compound	space group	system	functional	lowest optical phonon frequency at Γ (imaginary shown as negative) [cm^-1]
L1₂-ordered AgPt$_3$	-	uniaxial strain ε = -0.8% along [001]	rVV10	112.2
tetragonal TaSc$_4$Mg$_3$	P4/mmm, no. 123	-	PBEsol	60.29
trigonal Ag$_2$BaSe$_2$	P-3m1, no. 164	-	vdW-DF2	33.85
rhombohedral Al$_3$GaBAs$_5$	R3m, no. 160	-1.5% biaxial strain parallel to (0001)	HSE06	49.77
CrB-type vanadium monoboride	-	+2.4% biaxial strain parallel to (100)	PET-OMAD-S (machine-learned potential)	267.3
tetragonal Co$_2$CaP$_2$	I4/mmm, no. 139	-	HSE06	203.1
γ-CuTi	P4/nmm, no. 129	biaxially strained by +2.4% in the (100) plane, cell otherwise fixed	HSE06	167.7
tetragonal HgLiAgSiSe$_4$	I-4, no. 82	-	r2SCAN	26.43